DFT results

r2SCAN+U predicts that Ni4Co2U2O11 [I4/mmm] has a density of 7.07 g/cm³.
DFT-HSE06 predicts that CaPbTi2O6 [Pmn21] has a theoretical band gap of 2.88 eV.
DFT-r2SCAN predicts that LaPd3Si2 [Imma, no. 74] has a density of 8.17 g/cm³, an energy above competing phases of 74 meV/atom, a cohesive energy of 5.09 eV/atom and a states at Fermi level of 0.56 per eV per atom.
DFT (LDA) predicts that rock-salt BaSe [Fm-3m] has a mean electron effective mass of 0.38 m_e.